Calculated properties

According to r²SCAN+rVV10, GaAs(111)A [F-43m] with a Mg2Sn(111) [Fm-3m] overlayer, coincidence cell 3 has a separation work of 1.00 J/m^2, a closest atomic contact across the interface of 2.72 Å and a potential step due to the interface dipole of -1.00 eV.